Computed values

Formula	Space group	Method	Result
IrZn2	P-62m	PET-MAD-S 1.6 (machine-learned potential)	unit cell volume 129.4 Å³; number of formula units Z 3
CaZnGe2	R-3m, No. 166	r2SCAN meta-GGA	unit cell volume (hexagonal axes, 12 atoms) 253.1 Å³; volume per atom 21.09 Å³
Pb3SnHgTe5	R3m	MACE-MPA-0 (machine-learned potential)	unit cell volume (hexagonal axes, 30 atoms) 1006 Å³; volume per atom 33.52 Å³
Pb2CdUO6	P2_1/c, No. 14	r2SCAN meta-GGA	unit cell volume (Z = 2) 308.0 Å³; volume per atom 15.40 Å³
La8AsP3Sb4	I4/mmm	DFT (PBEsol)	unit cell volume 975.6 Å³; number of formula units Z 2; volume per atom 30.49 Å³
LiCsBr2	P4/mmm, No. 123	DFT (PBE)	unit cell volume (12 atoms) 385.1 Å³; volume per atom 32.09 Å³
MoPd2	Cmcm, No. 63	DFT (PBEsol)	unit cell volume 174.6 Å³; number of atoms in the cell 12
ScSi2	Cmcm	HSEsol	unit cell volume 194.6 Å³; number of atoms in the cell 12; volume per atom 16.22 Å³